Simulation summary

Compound  Symmetry  System  Method  Result
In2AlSb3  I4/mmm  -  LDA  density of states within about 0.2 eV of the Fermi energy 0.606 states/eV per atom
IrMo  P4/mmm, tetragonal  -  SCAN  density of states within about 0.2 eV of the Fermi energy 0.452 states/eV per atom; ⟨v_F⟩ 7.829 10⁵ m/s
Ni4InSn6  I-42m  (001) surface, 4.7 Å film  r²SCAN  density of states within about 0.2 eV of the Fermi energy 0.587 states/eV per atom
SnHfTi2  Cmcm, orthorhombic  on the lattice of Ti2TaSn  r2SCAN+SOC  density of states within about 0.2 eV of the Fermi energy 0.586 states/eV per atom
CdCa2Sr  P4mm, tetragonal  -  HSE  density of states within about 0.2 eV of the Fermi energy 0.861 states/eV per atom
IrMg2Ca  Cmcm, orthorhombic  +0.5% biaxial strain in the (001) plane  GGA-PBEsol  density of states within about 0.2 eV of the Fermi energy 0.404 states/eV per atom; strain energy 0.292 meV per atom; mean in-plane normal stress in the tension-positive convention 0.464 GPa
ZrHf3N2S2  P3m1, trigonal  -  HISS  density of states within about 0.2 eV of the Fermi energy 0.337 states/eV per atom
Al3ZnSr2  Cm, monoclinic  -  HSE03  density of states within about 0.2 eV of the Fermi energy 0.351 states/eV per atom